r2SCAN gives K₃Cu₃AuF₁₂ [C2/c] a unit-cell volume (76 atoms) of 1121 Å³.

rVV10 predicts that C₉Fe₃O₉Te₂ [P1̄] has a unit-cell volume (Z = 2) of 765.9 Å³.

SCAN+rVV10 gives In2BaCl2Br2 [C2/m] a unit-cell volume (Z = 2) of 505.0 Å³.

r2SCAN gives TlBi [F-43m] a unit-cell volume of 329.0 Å³, a number of atoms in the cell of 8 and a volume per atom of 41.13 Å³.

PBE+D3(BJ) predicts that VSnTe₄ [P2/m] has a unit-cell volume of 165.3 Å³, a number of formula units Z of 1 and a volume per atom of 27.55 Å³.

PET-MAD-S 1.6 (machine-learned potential) gives inverse spinel magnesium orthostannate [Imma] a unit-cell volume of 322.8 Å³ and a number of atoms in the cell of 28.

PET-OMat-S (machine-learned potential) predicts that La₆CuSe₅ [C2/m] has a unit-cell volume (24 atoms) of 681.9 Å³ and a volume per atom of 28.41 Å³.

PBEsol gives MgCd₃O₄ [P4̄3m] a unit-cell volume (8 atoms) of 119.5 Å³.

PET-OMat-S (machine-learned potential) gives WSiGe [Cmmm] a unit-cell volume (12 atoms) of 174.3 Å³.

r2SCAN gives BaNi3Li2 [P6/mmm] a unit-cell volume of 93.82 Å³ and a number of formula units Z of 1.

r2SCAN predicts that La(SeO₃)₂ [C2/c] has a unit-cell volume (36 atoms) of 555.1 Å³.

PBEsol predicts that Y4Si2SeS [R3m] has a unit-cell volume (hexagonal axes) of 1128 Å³ and a number of formula units Z of 6.

PBE gives rock-salt NbC [Fm-3m] a unit-cell volume (8 atoms) of 90.40 Å³.

PW91 predicts that CrMoO₆ [P4mm] (remark: doubtful: it relaxed to a cell whose proportions differ from the given one's by over 8%) has a unit-cell volume of 119.9 Å³ and a number of atoms in the cell of 8.

PBEsol gives half-Heusler TiPtSn [F-43m] a unit-cell volume (Z = 4) of 233.1 Å³.

HSE06 gives K₂GeMoN₄ [I4̄] a unit-cell volume (16 atoms) of 265.5 Å³.

r2SCAN predicts that SnGe [P6₃mc] has a unit-cell volume of 115.0 Å³ and a number of formula units Z of 2.

r2SCAN gives Sc₂Pd₅Au₅ [C2/m] a unit-cell volume of 396.7 Å³ and a number of atoms in the cell of 24.

PBE gives MgGeO₃ (magnesium metagermanate) [C2/c] a unit-cell volume (40 atoms) of 489.2 Å³.

PBEsol predicts that Bi₄As₂TeSe₃ [Cm] has a unit-cell volume (20 atoms) of 554.9 Å³.

r2SCAN+U gives BiVO₄ (bismuth orthovanadate) [Pbcn] a unit-cell volume (24 atoms) of 319.4 Å³.

Stillinger-Weber (force field) predicts that CdHg₂S₂Se [R3m] has a unit-cell volume (hexagonal axes, 18 atoms) of 466.9 Å³.

r2SCAN+rVV10 gives Cs2ZrTe3O12 [R-3m] a unit-cell volume (hexagonal axes, 54 atoms) of 826.7 Å³.

r2SCAN gives GdAu₃O₆ [C2/m] a unit-cell volume of 570.0 Å³, a number of formula units Z of 4 and a volume per atom of 14.25 Å³.

PBEsol gives Ba₃MgZn₅Sb₆ [P31m] a unit-cell volume of 430.3 Å³, a number of atoms in the cell of 15 and a volume per atom of 28.69 Å³.

r2SCAN gives Pt₂Cu [P3̄m1] a unit-cell volume of 42.60 Å³ and a number of formula units Z of 1.

PET-MAD-S 1.6+D3(BJ) (machine-learned potential) gives aurivilliusite (Hg₂OI) a unit-cell volume of 809.6 Å³ and a number of formula units Z of 8.

r2SCAN predicts that NbMn₆Al₆Si₈ [C2] has a unit-cell volume (Z = 2) of 539.3 Å³ and a volume per atom of 12.84 Å³.

PET-MAD-S 1.6 (machine-learned potential) predicts that CoCdB₂ [Amm2] has a unit-cell volume (8 atoms) of 86.58 Å³.

PBEsol predicts that LaYTi2O6 [I-42m] has a unit-cell volume (Z = 2) of 231.1 Å³.

r2SCAN predicts that Sm₂MgCu₂ [P4/mbm] has a unit-cell volume (Z = 2) of 224.1 Å³.

r2SCAN+rVV10 gives CsScI3 [P63/mmc] a unit-cell volume (Z = 2) of 398.5 Å³ and a volume per atom of 39.85 Å³.